Simulation summary

Calculations on tetragonal LaZnGeF (P4/nmm) with r²SCAN yield a nearest neighbours (Zn–Ge) of 2.58 Å and a nearest neighbours (La–F) of 2.59 Å.
With r²SCAN, we obtain for orthorhombic CaLaCo2Ge4 (Amm2) a nearest neighbours (Co–Ge) of 2.27 Å, a nearest neighbours (Ca–Ge) of 3.14 Å and a nearest neighbours (La–Ge) of 3.17 Å.
Calculations on rhombohedral Rb3In(OH)6 (R-3c) with r²SCAN yield a nearest neighbours (O–H) of 0.96 Å, a nearest neighbours (In–O) of 2.19 Å and a nearest neighbours (Rb–O) of 2.87 Å.
Calculations on triclinic Th3PuN6 (P-1) with r²SCAN yield a nearest neighbours (Pu–N) of 2.09 Å and a nearest neighbours (Th–N) of 2.36 Å.